RbCoNpS3 (P21/m) by r2SCAN+rVV10 shifted to the HSE06 gap -> refractive index in the long-wavelength limit 3.00, electronic part of the relative permittivity (εel) 9.00, 589 nm refractive index 2.36, long-wavelength refractive-index anisotropy 1.663, birefringence value (Δn) at λ = 589 nm 0.113, lowest photon energy with direct absorption coefficient α_dir ≥ 1 μm⁻¹ 0.89 eV
monoclinic K2NaErBr6 (P21/c, No. 14) by r2SCAN+rVV10 shifted to the HSE06 gap -> refractive index in the long-wavelength limit 1.75, electronic part of the relative permittivity (εel) 3.05, 589 nm refractive index 1.78, long-wavelength refractive-index anisotropy 0.005, birefringence value (Δn) at λ = 589 nm 0.006, constringence 33
rhombohedral Rb3CuS2 (R-3c, No. 167) by r2SCAN+rVV10 shifted to the HSE06 gap -> refractive index in the long-wavelength limit 1.84, electronic part of the relative permittivity (εel) 3.38, 589 nm refractive index 1.91, long-wavelength refractive-index anisotropy 0.144, birefringence value (Δn) at λ = 589 nm 0.170, constringence 16
triclinic NiAsO3 (P1, No. 1) by r2SCAN+U shifted to the HSE06 gap -> refractive index in the long-wavelength limit 1.95, electronic part of the relative permittivity (εel) 3.80, 589 nm refractive index 2.00, long-wavelength refractive-index anisotropy 0.049, birefringence value (Δn) at λ = 589 nm 0.058, constringence 29
orthorhombic perovskite CaCrO3 by r2SCAN+U shifted to the HSE06 gap -> refractive index in the long-wavelength limit 2.58, electronic part of the relative permittivity (εel) 6.64, 589 nm refractive index 3.06, long-wavelength refractive-index anisotropy 0.209, birefringence value (Δn) at λ = 589 nm 0.374, lowest photon energy with direct absorption coefficient α_dir ≥ 1 μm⁻¹ 2.34 eV
orthorhombic La3PuO8 (Cmcm, No. 63) by r2SCAN shifted to the HSE06 gap -> refractive index in the long-wavelength limit 2.24, electronic part of the relative permittivity (εel) 5.01, 589 nm refractive index 2.34, long-wavelength refractive-index anisotropy 0.019, birefringence value (Δn) at λ = 589 nm 0.028, constringence 14
LuNb3(PO4)6 (R3) by r2SCAN shifted to the HSE06 gap -> refractive index in the long-wavelength limit 1.77, electronic part of the relative permittivity (εel) 3.12, 589 nm refractive index 1.81, long-wavelength refractive-index anisotropy 0.013, birefringence value (Δn) at λ = 589 nm 0.015, constringence 25
Na4HgBr4 (I4/m) by r2SCAN+rVV10 shifted to the HSE06 gap -> refractive index in the long-wavelength limit 1.73, electronic part of the relative permittivity (εel) 3.00, 589 nm refractive index 1.78, long-wavelength refractive-index anisotropy 0.034, birefringence value (Δn) at λ = 589 nm 0.042, constringence 24
orthorhombic Cu2CoGeSe4 (Pmn21, No. 31) by r2SCAN shifted to the HSE06 gap -> refractive index in the long-wavelength limit 3.16, electronic part of the relative permittivity (εel) 9.98, 589 nm refractive index 3.44, long-wavelength refractive-index anisotropy 0.184, birefringence value (Δn) at λ = 589 nm 0.256, lowest photon energy with direct absorption coefficient α_dir ≥ 1 μm⁻¹ 1.49 eV
cubic Cs3IrH6 (Fm-3m, No. 225) by r2SCAN shifted to the HSE06 gap -> refractive index in the long-wavelength limit 1.88, electronic part of the relative permittivity (εel) 3.55, 589 nm refractive index 1.93, constringence 26, lowest photon energy with direct absorption coefficient α_dir ≥ 1 μm⁻¹ 4.63 eV, calculated absorption onset relative to the band gap 0.46 eV
rhombohedral K2AtBr (R-3m, No. 166) by r2SCAN+rVV10 shifted to the HSE06 gap -> refractive index in the long-wavelength limit 1.73, electronic part of the relative permittivity (εel) 3.01, 589 nm refractive index 1.78, long-wavelength refractive-index anisotropy 0.002, birefringence value (Δn) at λ = 589 nm 0.001, constringence 25
monoclinic Ca2CeThAs4 (P2/m, No. 10) by r2SCAN+rVV10 shifted to the HSE06 gap -> refractive index in the long-wavelength limit 3.73, electronic part of the relative permittivity (εel) 13.9, 589 nm refractive index 3.19, long-wavelength refractive-index anisotropy 0.344, birefringence value (Δn) at λ = 589 nm 0.118, lowest photon energy with direct absorption coefficient α_dir ≥ 1 μm⁻¹ 1.01 eV